First-principles data

crystal, space group, method, magnetic moment [μB/formula unit]
MnNi3, P63/mmc, DFT (PBEsol), 4.48
tusionite (MnSn(BO3)2), -, PBE+U, 0.00
rock-salt europium sulfide, -, HSE06+D3, 7.0
hexagonal Ni5 Pu1, "P6/mmm, No. 191", DFT (PBEsol), 3.11